With r2SCAN+rVV10, we obtain for Hg2SiF5 in Cm a crystallographic density Dx of 6.27 g/cc, a decomposition energy ΔEd (compound minus competing phases) of 44 meV atom⁻¹, a cohesive energy of the solid of 3.81 eV atom⁻¹ and a total density of states (TDOS) at EF of 0.05 per eV per atom. Calculations on Zr-Ti-La-O glass (cation ratio Zr:Ti:La = 50:42:8) with r2SCAN+rVV10 (remark: a learned potential made the glass) yield a mass density ρm of 5.00 g/cc. With r2SCAN, we obtain for Ga3AsS3 in Pmn21 a crystallographic density Dx of 4.00 g/cc, a decomposition energy ΔEd (compound minus competing phases) of 20 meV atom⁻¹ and a cohesive energy of the solid of 3.58 eV atom⁻¹. Calculations on amorphous Ti57Te43 oxide with r2SCAN+rVV10 (remark: a learned potential made the glass) yield a mass density ρm of 4.70 g/cc. With r2SCAN, we obtain for Tl2Ba2Mg11Sb2F34 in P-1 a crystallographic density Dx of 4.62 g/cc, a decomposition energy ΔEd (compound minus competing phases) of 38 meV atom⁻¹ and a cohesive energy of the solid of 4.71 eV atom⁻¹. Calculations on NiCoSnS4 in Imma with r2SCAN+rVV10 yield a crystallographic density Dx of 4.71 g/cc, a decomposition energy ΔEd (compound minus competing phases) of 39 meV atom⁻¹, a cohesive energy of the solid of 4.18 eV atom⁻¹ and a total density of states (TDOS) at EF of 0.10 per eV per atom. Calculations on Cd4TlBiAs4 (cadmium thallium bismuth arsenide) in P2/m with r2SCAN+rVV10 yield a crystallographic density Dx of 7.68 g/cc, a decomposition energy ΔEd (compound minus competing phases) of 34 meV atom⁻¹, a cohesive energy of the solid of 2.34 eV atom⁻¹ and a total density of states (TDOS) at EF of 0.05 per eV per atom. Calculations on Zr3N (zirconium nitride) in R-3c with r2SCAN yield a crystallographic density Dx of 6.55 g/cc, a decomposition energy ΔEd (compound minus competing phases) of 13 meV atom⁻¹, a cohesive energy of the solid of 6.49 eV atom⁻¹ and a total density of states (TDOS) at EF of 0.78 per eV per atom. With r2SCAN, we obtain for the Co-Pt-Cu-Au compound Co2Pt4CuAu in P4mm a crystallographic density Dx of 17 g/cc. With r2SCAN+rVV10, we obtain for the La-Co-Ga compound La6Co11Ga3 in I-42m a crystallographic density Dx of 7.52 g/cc, a decomposition energy ΔEd (compound minus competing phases) of 39 meV atom⁻¹, a cohesive energy of the solid of 4.66 eV atom⁻¹ and a total density of states (TDOS) at EF of 0.82 per eV per atom. With PBEsol, we obtain for FeCu4In in F-43m (remark: not the ground state) a crystallographic density Dx of 8.944 g/cc, a mean nearest-neighbour distance of 2.538 angstrom, an a-axis lattice constant of 6.808 angstrom and an average Fe-site bond length (16 nearest neighbors) of 2.853 angstrom. With PBEsol, we obtain for Zr4SnC3 (zirconium tin carbide) in P63/mmc a crystallographic density Dx of 7.11 g/cc, a decomposition energy ΔEd (compound minus competing phases) of 0 meV atom⁻¹ and a total density of states (TDOS) at EF of 0.30 per eV per atom. Calculations on S-Ge glass (27 at.% Ge, balance S) with r2SCAN+rVV10 (remark: a learned potential made the glass) yield a mass density ρm of 2.47 g/cc. With r2SCAN, we obtain for glassy Fe7Co2B (remark: a learned potential made the glass; some cells are partly ordered) a mass density ρm of 7.74 g/cc. With r2SCAN, we obtain for In3GaN4 (indium gallium nitride) in I-42m a crystallographic density Dx of 6.76 g/cc, a decomposition energy ΔEd (compound minus competing phases) of 33 meV atom⁻¹ and a cohesive energy of the solid of 3.85 eV atom⁻¹. Calculations on SrAu2SnSeS3 in P1 with PBEsol yield a crystallographic density Dx of 6.363 g/cc, a mean nearest-neighbour distance of 2.441 angstrom, an a-axis lattice constant of 6.272 angstrom, a cell parameter along the b axis of 6.349 angstrom, a unit-cell edge length c of 6.534 angstrom and an average bond length from Se to its 2 closest atoms of 2.505 angstrom. Calculations on Mg3Fe2PdO4(BO3)2 in Pbam with r2SCAN+U yield a crystallographic density Dx of 4.43 g/cc and a decomposition energy ΔEd (compound minus competing phases) of 71 meV atom⁻¹. With r2SCAN, we obtain for the In-Sn-Bi compound In2Sn4Bi in Cmmm a crystallographic density Dx of 7.61 g/cc. With r2SCAN, we obtain for Zn3OH2(OH)2 in Imm2 a crystallographic density Dx of 3.94 g/cc, a decomposition energy ΔEd (compound minus competing phases) of 76 meV atom⁻¹ and a cohesive energy of the solid of 3.13 eV atom⁻¹. With r2SCAN+rVV10, we obtain for Na2Cd(SO4)2 in C2/c a crystallographic density Dx of 3.69 g/cc, a decomposition energy ΔEd (compound minus competing phases) of -7 meV atom⁻¹ and a cohesive energy of the solid of 4.32 eV atom⁻¹. With r2SCAN, we obtain for Nb2ZrTiN4 (niobium zirconium titanium nitride) in P3m1 a crystallographic density Dx of 7.387 g/cc, a mean nearest-neighbour distance of 2.183 angstrom, an a-axis lattice constant of 3.014 angstrom, a unit-cell edge length c of 10.89 angstrom and an average Nb-site bond length (6 nearest neighbors) of 2.210 angstrom. With r2SCAN+rVV10, we obtain for HgZnSe2 (mercury zinc selenide) in I-42d a crystallographic density Dx of 6.92 g/cc, a decomposition energy ΔEd (compound minus competing phases) of 17 meV atom⁻¹ and a cohesive energy of the solid of 2.48 eV atom⁻¹. Calculations on zinc-blende SiGe (+2.25% uniaxial strain parallel to [110]) with r2SCAN yield a crystallographic density Dx of 3.873 g/cc, a mean nearest-neighbour distance of 2.402 angstrom, a minimum first-shell coordination distance d_min of Si of 2.402 angstrom, a longest Si–X distance (X = first-shell neighbor) of 2.422 angstrom and an average transverse strain of -0.418 %. Calculations on the Ir-Ru compound IrRu5 in Cmmm with PBEsol yield a crystallographic density Dx of 14.32 g/cc, a mean nearest-neighbour distance of 2.662 angstrom, an a-axis lattice constant of 3.779 angstrom, a cell parameter along the b axis of 11.33 angstrom, a unit-cell edge length c of 3.777 angstrom and an average Ru-site bond length (12 nearest neighbors) of 2.670 angstrom.